DFT results

Within r²SCAN, monoclinic Rh₂Ni₂TiHf₂As₄ in Pm is found to have an E_above_hull of 48 meV atom⁻¹, a cohesive energy of 5.29 eV/atom, a N(EF) of 0.59 per eV per atom, an unenhanced Sommerfeld coefficient γ of 15.4 mJ/(mol K²), a volumetric mass density of 9.66 g/cm^3 and a formation enthalpy with spin-orbit coupling of -0.832 eV/atom. Within r²SCAN, orthorhombic Sc₄AsP₂ in Cmcm is found to have an E_above_hull of 29 meV atom⁻¹, a cohesive energy of 5.12 eV/atom, a N(EF) of 0.47 per eV per atom, an unenhanced Sommerfeld coefficient γ of 7.84 mJ/(mol K²) and a volumetric mass density of 3.73 g/cm^3. tetragonal BaPd₄Sn₂ intermetallic in I4/mcm was studied in r²SCAN, where its E_above_hull equals 0.0 meV atom⁻¹, its cohesive energy equals 4.23 eV/atom, its N(EF) equals 0.42 per eV per atom, its unenhanced Sommerfeld coefficient γ equals 6.86 mJ/(mol K²), its volumetric mass density equals 9.07 g/cm^3 and its formation enthalpy with spin-orbit coupling equals -0.656 eV/atom. Within r2SCAN+rVV10, rhombohedral cesium uranium neptunium sulfide Cs₃U₃NpS₈ in R3̄m is found to have an E_above_hull of 0.0 meV atom⁻¹, a cohesive energy of 5.16 eV/atom, a N(EF) of 0.25 per eV per atom, an unenhanced Sommerfeld coefficient γ of 8.7 mJ/(mol K²), a volumetric mass density of 5.62 g/cm^3 and a formation enthalpy with spin-orbit coupling of -1.813 eV/atom.